DFT results

r2SCAN+rVV10 with HSE06 band edges run on MgHgSn2P4 (space group I-4, No. 82), Eu_Hg, in the growth limit that most favours this defect finished: E_form at the VBM (q = +1) = 0.82 eV, E_form at the VBM (q = 0) = 1.24 eV